First-principles data

According to r²SCAN+U, cobalt niobium oxide (Co4Nb2O9) (space group P-3c1) has a vibrational free energy F_vib at T = 50 K of 63 meV per atom, a vibrational free energy F_vib at T = 100 K of 61 meV per atom, a vibrational free energy F_vib at T = 200 K of 52 meV per atom, a vibrational free energy F_vib at T = 298 K of 36 meV per atom, a vibrational free energy F_vib at T = 600 K of -53 meV per atom and a vibrational free energy F_vib at T = 1000 K of -226 meV per atom. According to HISS, SrZrSe3 (space group Pnma) has a calculated minimum vertical band gap of 1.131 eV. According to r²SCAN+rVV10, a-La0.95Zr0.05O1.525 (remark: a learned potential made the glass; this method failed its lab check; its conductivities tend to be low) has an Allen–Feldman thermal conductivity κ_AF at T = 100 K of 0.439 W/mK, an Allen–Feldman thermal conductivity κ_AF at T = 150 K of 0.566 W/mK, an Allen–Feldman thermal conductivity κ_AF at T = 200 K of 0.644 W/mK, an Allen–Feldman thermal conductivity κ_AF at T = 250 K of 0.692 W/mK, an Allen–Feldman thermal conductivity κ_AF at T = 400 K of 0.758 W/mK and an Allen–Feldman thermal conductivity κ_AF at T = 500 K of 0.776 W/mK. At the r²SCAN+rVV10 level, rubidium manganese uranium sulfide (Rb2Mn2US6) (space group C2/m) shows a principal component of the electric field gradient at the rubidium site of -8.36 ×10²¹ V/m², a quadrupole asymmetry parameter for rubidium of 0.14, a Rb quadrupolar coupling constant C_Q (absolute value) of 27.0 MHz, a highest ν_NQR(Rb) of 13.5 MHz, a principal component of the electric field gradient at the manganese site of 0.83 ×10²¹ V/m² and a quadrupole asymmetry parameter for manganese of 0.79.